Simulation summary

When CdGeN₂ (space group I4̄2d, tetragonal) (-0.8% (001) biaxial strain) is calculated with DFT (r2SCAN), the strain perpendicular to the (001) plane is 1.179 %. We ran DFT (r2SCAN) on Al₄As₃P (space group P4̄m2, tetragonal) (+2% (001) biaxial strain) and found that its strain perpendicular to the (001) plane is -1.963 %. When FeNiPt₆ (space group P4/mmm, tetragonal) (+1% (001) biaxial strain) is calculated with DFT (PBEsol), the strain perpendicular to the (001) plane is -1.180 %. When Al₅Rh₄Ti (space group P4/mmm, tetragonal) (-2.25% (001) biaxial strain) is calculated with DFT (r2SCAN), the strain perpendicular to the (001) plane is 2.960 %.